formula & symmetry & theory & result \\
\hline
sodium beryllium arsenide (NaBe$_{4}$As$_{3}$) & P4/mmm & PET-OMAD-S (machine-learned potential) & unit cell volume (Z = 1) 128.8 Å³ \\
magnesium hafnium nitride (MgHfN$_{2}$) & R$\bar{3}$m & DFT-PBEsol & conventional cell volume (hexagonal axes, Z = 3) 133.3 Å³; volume per atom 11.11 Å³ \\
intermetallic MgTiNiPt & F$\bar{4}$3m & DFT (r2SCAN) & unit cell volume (16 atoms) 232.8 Å³ \\
sodium manganese zirconium selenide (Na$_{2}$MnZrSe$_{4}$) & I$\bar{4}$ & DFT (r2SCAN) & cell volume (Z = 2) 479.5 Å³ \\